Within r²SCAN with HSE06's shift, germanium-antimony-tellurium-selenium glass (39 at.% Ge, 23 at.% Sb, 28 at.% Te and 10 at.% Se) (remark: a learned potential made the glass; this method failed a lab check: Tauc gap, between like materials) is found to have a calculated Tauc gap of 0.459 eV. ordered SrGa0.75Al0.25 in Pmm2, #25 was studied in r2SCAN, where its width of the hyperbolic region equals 0.00 eV and its mean ε2 over 800–2500 nm (interband only, no Drude term) equals 18. ZnRb3O3 in C2/m, #12 was studied in r2SCAN, where its cell volume per atom equals 20 Å^3/atom. AlGa4Au3Sr2 in P-4m2, #115 was studied in r2SCAN, where its cell volume per atom equals 21 Å^3/atom. Within r²SCAN with HSE06 band edges, As_S in SnInCo3S2 in R-3m, #166 (in the growth limit that most favours this defect) is found to have a midgap formation energy of 0.53 eV. Within r2SCAN, Pd6NiFe in P4/mmm, #123 is found to have an intensity reflection coefficient at 450 nm of 64 %, an intensity reflection coefficient at 550 nm of 68 %, an intensity reflection coefficient at 633 nm of 73 % and an intensity reflection coefficient at 650 nm of 74 %. Within r2SCAN, TiTaFe2 in P4/mmm is found to have an unscreened plasma energy of the conduction electrons of 5.02 eV, a lowest bulk plasmon energy of 16.94 eV, a solar absorptance at zero transmittance of 44 %, a daylight transmittance of a 10 nm film of 19 %, a width of the hyperbolic region of 0.00 eV and a mean ε2 over 800–2500 nm (interband only, no Drude term) of 22. AlFe7 in P4/mmm, #123 was studied in r2SCAN, where its magnetic moment per atom equals 2.2 μ_B/atom. CuAlTe2 in I-42d was studied in HSE06, where its calculated band gap equals 2.2 eV. In experiments on it, the band gap is 2.06 eV. Within r2SCAN, Pd2Mg3La2 in C2/m, #12 is found to have a closest Mg–Pd contact distance of 2.79 angstrom and a closest La–Pd contact distance of 3.03 angstrom. Within r²SCAN on a learned potential's paths, C_i diffusion in TaTi7C8 in Fm-3m, #225 (path: the easiest) is found to have an E_m of 0.64 eV. Y4S2TeSeH4 in C2/m (on the lattice of La4S2TeSeH4) was studied in HSE06, where its calculated smallest direct gap equals 2.511 eV. Within r2SCAN, Ga2PdDy in Cmcm, #63 is found to have an ε′(633 nm) of -1.4 and a dielectric loss factor ε″ at 633 nm wavelength of 18. Within PET-MAD-S 1.6 (machine-learned potential), ordered InP0.2As0.4Sb0.4 in R3m, #160 (remark: without LO-TO splitting) is found to have a top zone-centre optical mode of 305 1/cm. LaMg2Ga2 in I4/mmm was studied in r2SCAN, where its average partial charge on lanthanum by Bader partitioning equals 1.41 e, its average partial charge on magnesium by Bader partitioning equals 1.40 e and its average partial charge on gallium by Bader partitioning equals -2.11 e. Within r²SCAN + SOC, n-type conduction in Ga2S3 in Cm, #8 is found to have a S (300 K, doping 1e+18 cm⁻³) of -400 uV/K, a S (300 K, doping 1e+19 cm⁻³) of -221 uV/K, a S (300 K, doping 1e+20 cm⁻³) of -115 uV/K and a S (300 K, doping 1e+21 cm⁻³) of -37 uV/K.